First-principles data

| Formula | Symmetry | System | Functional | Remark | Result |
|---|---|---|---|---|---|
| Al (111) (Fm-3m)/Mg<sub>4</sub>Ta<sub>2</sub>O<sub>9</sub> (0001) (P-3c1) interface | - | - | r2SCAN+rVV10 | - | shortest interatomic distance across the interface 1.82 Å; interface dipole potential step ΔV 0.729 eV |
| CaMg<sub>2</sub>Ag | P4/nmm, #129 | - | r²SCAN | - | principal EFG component V<sub>zz</sub> at the Ca site 1.56 ×10²¹ V/m²; asymmetry parameter of the electric field gradient at Ca 0.00; absolute value of the nuclear quadrupole coupling constant of calcium 1.54 MHz; frequency of the uppermost Ca NQR line 0.330 MHz; principal EFG component V<sub>zz</sub> at the Ag site -5.63 ×10²¹ V/m²; asymmetry parameter of the electric field gradient at Ag 0.00 |
| Y<sub>3</sub>Cu<sub>2</sub>Al<sub>7</sub> | R-3m, #166 | - | r2SCAN, from the optical spectrum | - | intraband plasma frequency 3.82 eV |
| Hf3VP4 | P3m1 | - | HSE06 | - | atomic volume 17.4 A^3/atom |
| CaGa<sub>2</sub>As<sub>2</sub> | P6<sub>3</sub>/mmc, #194 | hole carriers | r2SCAN+SOC | The undoped crystal's own electrons and holes change the coefficient by 10 μV/K or more up to 10¹⁸ per cm³ at 600 K and up to 10¹⁹ at 900 K, and the second set's often at heavier doping and lower temperature too. Those values hang on the gap, and on giving electrons and holes the same relaxation time. r2SCAN usually makes a gap too narrow. HSE06 gives these bands a gap of 0.47 eV | Seebeck coefficient (1e+18 cm⁻³ doping, 900 K) 25 uV/K; Seebeck coefficient (1e+19 cm⁻³ doping, 900 K) 145 uV/K; Seebeck coefficient (1e+20 cm⁻³ doping, 900 K) 95 uV/K |
| Ba2CuCl6 | P21/c | - | r2SCAN+rVV10 | - | electron m* at 8° relative to the c axis 19 m0; b-axis electron effective mass 29 m0; electron effective mass at 8° from the normal to the bc plane 45 m0 |
| CuTaWO7 | P-1 | - | r2SCAN+rVV10 | - | atomic volume 11.0 A^3/atom |
| La<sub>4</sub>Rh<sub>3</sub>Zn | Pmm2, #25 | - | r²SCAN | - | elastic stiffness C11 93.9 GPa; elastic stiffness C12 57.2 GPa; elastic stiffness C13 56.0 GPa; elastic stiffness C22 74.2 GPa; elastic stiffness C23 63.2 GPa; elastic stiffness C33 71.8 GPa |
| ZrTi<sub>2</sub>Pd | P4/mmm, #123 | - | r²SCAN | - | absorption cross section per particle volume (C<sub>abs</sub>/V) for a small sphere immersed in water, 400 to 700 nm 15 μm²/μm³; absorption cross section per particle volume (C<sub>abs</sub>/V) for a small sphere immersed in water, 700 to 1350 nm 4.0 μm²/μm³ |
| RaYbSi4N7 | P63mc, No. 186 | - | r2SCAN shifted to the HSE06 gap | - | ordinary refractive index at 589 nm 2.08; real part of the refractive index for E ∥ c at 589 nm 2.07 |
| CoGe (110) (C2/m)/InSiTe<sub>3</sub> (0001) (P-31m) interface | - | - | r2SCAN+rVV10 | - | shortest interatomic distance across the interface 2.19 Å; interface dipole potential step ΔV 0.29 eV |
| LuNiSn | Pnma | - | r²SCAN | - | minimum Ni–Sn interatomic distance 2.55 Å; minimum Lu–Ni interatomic distance 2.93 Å |
| TiZn | Pmma, #51 | - | r²SCAN | - | atomic volume 15.5 A^3/atom |
| PtAl<sub>4</sub>B | I4<sub>1</sub>/amd, #141 | - | r²SCAN | - | minimum Al–B interatomic distance 2.41 Å; minimum Pt–Al interatomic distance 2.50 Å |
| Ra<sub>2</sub>CdB<sub>6</sub>O<sub>12</sub> | R-3, #148 | - | r²SCAN | - | atomic volume 12.6 A^3/atom |
| La<sub>2</sub>TiZnAs<sub>2</sub>O<sub>2</sub> | P-4m2, #115 | uniaxial strain ∥ [100]: -1.5% | PBEsol | - | atomic volume 18.5 A^3/atom |